Simulation summary

crystal, symmetry, case, theory, remark, result, experimental value
triclinic P2TeO7, "P-1, #2", -, r2SCAN+rVV10, -, distance to the convex hull 10 meV per atom; atomisation energy per atom 4.90 eV atom⁻¹; ρ 3.85 g/cc; DFT+SOC formation energy -1.935 eV atom⁻¹, P2TeO7 (phase not stated): formation enthalpy = -1.9961 eV/atom (298 K)
rhombohedral RhTe6I3, "R-3c, #167", V(Te), HSE06, further charges may be stable, double donor level (2+/+) above Ev 0.28 eV; double donor level (2+/+) below Ec 1.15 eV; donor level (+/0) above Ev 0.61 eV; donor ionization energy (+/0) 0.82 eV; transition level (0/2-) above Ev 1.38 eV; transition level (0/2-) below Ec 0.05 eV, -
CuZn2AlTe4, I-42m, Co on Zn's site, r2SCAN+rVV10 with HSE06 band edges, -, emission FWHM at 300 K for hole capture in charge state -1 0.20 eV, -
trigonal MgCd2SSe2, "P3m1, #156", -, PET-OMat-S (machine-learned potential), -, second-order elastic constant C44 31.19 GPa; ν_VRH 0.281; polycrystalline longitudinal sound velocity 4.379 km s⁻¹; polycrystalline transverse sound velocity 2.416 km s⁻¹; Debye temperature ΘD from the average sound velocity 286.9 K, -
hexagonal lanthanum oxide, "P-3m1, #164", Mo(La), HSE06, -, transition level (+/-) above Ev 3.84 eV; transition level (+/-) below Ec 1.44 eV; double acceptor level (-/2-) above Ev 4.04 eV; double acceptor level (-/2-) below Ec 1.24 eV, -
BiScIn2O6, R3, -, r²SCAN, -, rate of change of the band gap with pressure 27.2 meV/GPa; computed dE_g/d ln V -4.16 eV; B 153 GPa, -
ThMn2Si2, I4/mmm, -, r²SCAN, -, total magnetic moment per atom 0.00 Bohr magnetons per atom, -
orthorhombic GeTe2F12, "Pnnm, #58", -, r2SCAN + spin-orbit coupling, -, energy separation of the spin-split valence bands 0.00 meV; spin-splitting parameter α of the valence band 0.00 eV Å; magnitude of the conduction-band spin splitting 0.00 meV; CB spin-splitting coefficient α 0.00 eV Å, -
monoclinic La2ZnSi, "P21/m, #11", "(010) slab, film 8.2 angstroms in thickness", HSE06, -, computed band gap Eg 0.00 eV, -
hexagonal NiSn, "P63/mmc, #194", -, PET-MAD-S 1.6 (machine-learned potential), without LO-TO splitting, top zone-centre optical mode 257 cm^-1, -
monoclinic SrNiBi2, "C2/m, #12", -, r2SCAN+rVV10, -, average Bader charge of Sr 1.36 e; average Bader charge of Ni -0.31 e; average Bader charge of Bi -0.53 e, -
Mn17Fe12, I-43m, (110) surface, r²SCAN, -, surface energy γ 1.72 J/m^2, -